Compound & Space group & Functional & Result \\
\hline
MoOCl2 & C2/m & r²SCAN+U+rVV10 & unit cell volume 319.0 Å³; number of formula units Z 4; volume per atom 19.94 Å³ \\
Zn₅GeF₁₂ & No. 12 & HSE06 hybrid DFT & unit cell volume (Z = 2) 446.0 Å³; volume per atom 12.39 Å³ \\
ZrCo₆Ge₆ & No. 191 & MACE-MPA-0 (machine-learned potential) & unit cell volume (Z = 1) 173.9 Å³; volume per atom 13.38 Å³ \\
BaZnP & No. 12 & r2SCAN meta-GGA & unit cell volume 332.7 Å³; number of atoms in the cell 12; volume per atom 27.73 Å³ \\
Hf₂Sn & No. 139 & HISS & unit cell volume 129.8 Å³; number of formula units Z 2 \\
Si16C15N & Pm & r²SCANh & unit cell volume (Z = 2) 659.8 Å³ \\
CaTa₃O₆ & No. 71 & r²SCANh & unit cell volume 478.8 Å³; number of formula units Z 4; volume per atom 11.97 Å³ \\
MnP-type WP & Pnma & DFT-LDA & unit cell volume (8 atoms) 112.5 Å³ \\
InGaAl₂S₆ & No. 8 & PET-OMAD-S (machine-learned potential) & unit cell volume 397.0 Å³; number of formula units Z 2 \\
delafossite CuScO₂ & No. 166 & r2SCAN meta-GGA & unit cell volume (hexagonal axes) 152.4 Å³; number of atoms in the cell 12 \\
TaTeS & No. 11 & r²SCAN+rVV10 & unit cell volume 140.0 Å³; number of atoms in the cell 6 \\
SrLaMoTcO6 & Pc & r²SCAN+U & unit cell volume 258.2 Å³; number of atoms in the cell 20 \\
Al₅PAs₃Sb & No. 44 & SCAN+rVV10 & unit cell volume 468.0 Å³; number of formula units Z 2; volume per atom 23.40 Å³ \\
Ta₃Mo₃C₄Si₂ & No. 164 & DFT (PBE) & unit cell volume (12 atoms) 150.1 Å³ \\
Ce₂Np₂S₇ & No. 44 & r2SCAN meta-GGA & unit cell volume (22 atoms) 494.8 Å³; volume per atom 22.49 Å³ \\
BaAg₂SiSe₄ & No. 23 & r2SCAN meta-GGA & unit cell volume (16 atoms) 423.8 Å³ \\
Li₃DyBi₂S₆ & No. 12 & r2SCAN meta-GGA & unit cell volume 508.1 Å³; number of atoms in the cell 24 \\
Sr₂CdSb₂ & No. 36 & DFT (PBEsol) & unit cell volume (20 atoms) 651.7 Å³ \\
Rb₂AgVS₄ & No. 70 & BLYP & unit cell volume 2068 Å³; number of formula units Z 8; volume per atom 32.31 Å³ \\
TaSiC₂ & No. 156 & PET-MAD-S 1.6 (machine-learned potential) & unit cell volume 49.21 Å³; number of atoms in the cell 4 \\
Na2MgO2 & Ibam & r2SCAN meta-GGA & unit cell volume 265.6 Å³; number of formula units Z 4; volume per atom 13.28 Å³ \\
Hf₂Ta₂Ni₄ZnSn₃ & No. 111 & r2SCAN meta-GGA & unit cell volume (Z = 1) 211.0 Å³ \\
AgTiO₃ & No. 2 & r2SCAN meta-GGA & unit cell volume (20 atoms) 247.6 Å³ \\
HfSnS₄ & No. 65 & rSCAN & unit cell volume (Z = 2) 272.7 Å³ \\